Simulation summary

DFT-r2SCAN run on tetragonal Y₄Se₅ (space group I4/m, No. 87) finished: net moment = 0.00 μB/formula unit
DFT-r2SCAN run on trigonal Mg₄Li₂GeAs₂ (space group P3m1, No. 156) finished: total magnetic moment per formula unit = 0.00 μB
DFT-r2SCAN run on trigonal Sn₂Rh₃ (space group P-3m1, No. 164) finished: net magnetisation per formula unit = 0.00 μ_B
r2SCAN+U run on rhombohedral NiGeF₆ (space group R-3, No. 148) finished: net moment per formula unit = 0.00 μB
DFT-PBEsol run on tetragonal PdMn₂Ge (space group P4/mmm, No. 123) (remark: other calculations of this phase find no net moment) finished: net moment = 5.43 μB/formula unit
DFT-r2SCAN run on hexagonal GdLiSi (space group P-62m, No. 189) finished: magnetic moment = 0.00 μB/formula unit
DFT-r2SCAN run on rhombohedral Fe₃SrO₄ (space group R-3c, No. 167) finished: net magnetic moment = 0.00 μB/formula unit
DFT-PBEsol run on tetragonal NbLaSi (space group P4/nmm, No. 129) finished: total magnetic moment per formula unit = 0.00 μB
r2SCAN+U+rVV10 run on orthorhombic ZrMnTlF₇ (space group Cmcm, No. 63) (remark: the magnetic order is undecided) finished: magnetic moment = 0.00 μB/formula unit
HSEsol run on orthorhombic In₂IBr (space group Amm2, No. 38) finished: magnetic moment = 0.00 μB per formula unit
DFT-r2SCAN run on orthorhombic AlGaBa₂ (space group Cmcm, No. 63) finished: total magnetic moment = 0.00 μB per formula unit
r2SCAN+U run on monoclinic SrCaCuP₂O₈ (space group Cm, No. 8) finished: magnetic moment = 0.00 μB per formula unit
DFT-r2SCAN run on tetragonal Th₂LuSbO₄ (space group P4/mmm, No. 123) finished: M_tot = 0.00 μB per formula unit
HSEsol run on Cs2Ag(BF4)F2 (space group P4/nbm) finished: magnetic moment = 0.00 μB per formula unit
SCAN+rVV10 run on trigonal MnBaCs₂Br₆ (space group P-3m1, No. 164) (remark: another spin order may be lower) finished: total magnetic moment = 5.0 μB per formula unit
DFT-r2SCAN run on orthorhombic IrCa₂O₄ (space group Cmmm, No. 65) finished: total spin moment = 0.00 μB per formula unit
DFT-r2SCAN run on monoclinic CaSrSi₂N₄ (space group C2, No. 5) finished: total magnetic moment = 0.00 μB/formula unit
PBEsol+SOC run on cubic AmP (americium phosphide) (space group Fm-3m, No. 225) finished: net magnetic moment = 5.61 μB per formula unit
r2SCANh run on rhombohedral MoCrO₃ (space group R-3, No. 148) finished: magnetic moment = 0.00 μB per formula unit
rev-vdW-DF2 run on GaTeI (space group Pna21) finished: magnetic moment per formula unit = 0.00 μB
PBEsol+SOC run on rhombohedral SmKO₂ (space group R-3m, No. 166) (remark: other calculations of this phase find no net moment) finished: magnetic moment = 4.96 μB per formula unit
DFT-r2SCAN run on trigonal Cu₅Li₂S₅ (space group P3m1, No. 156) finished: magnetic moment = 0.00 μB per formula unit
DFT-r2SCAN run on tetragonal CuNaSe (space group P4/nmm, No. 129) finished: M_tot = 0.00 μB per formula unit
DFT-r2SCAN run on trigonal GaCo₂Ge₂ (space group P3m1, No. 156) finished: total magnetic moment = 0.00 μB/formula unit